Calculated properties

Compound, Space group, Case, Method, Remark, Result
Co1 O6 Pd1 Te1, "P-31c, No. 163", -, r2SCAN+U, -, energy above hull (E_hull) 0.0 meV atom⁻¹; D_calc 6.45 g/cc; formation energy per atom including spin-orbit coupling -1.019 eV per atom
Co1 Cs1 Ho1 Se3, "Cmcm, No. 63", -, r2SCAN+rVV10 shifted to the HSE06 gap, 4f levels left out, computed blueshift of the absorption onset from the bandgap 0.13 eV; lowest photon energy with direct absorption coefficient α_dir ≥ 10 μm⁻¹ 2.56 eV; 589 nm absorption coefficient due to k-conserving transitions 0.00 per μm; η_max of an ideal 0.5 μm thick solar cell (direct transitions only) 15.2 %
YBiO3, C2/m, -, DFT-r2SCAN, -, energy above hull (E_hull) 74 meV atom⁻¹; atomisation energy per atom 5.51 eV per atom; D_calc 7.09 g/cc; formation energy per atom including spin-orbit coupling -2.435 eV per atom
C4H6ClLiN2, "Pca2_1, No. 29", valence-band holes, HSE06+SOC, -, maximum S²σ/τ at 300 K 14 ×10¹⁰ W/(m K² s); maximum S²σ/τ at 600 K 17 ×10¹⁰ W/(m K² s); maximum S²σ/τ at 900 K 16 ×10¹⁰ W/(m K² s)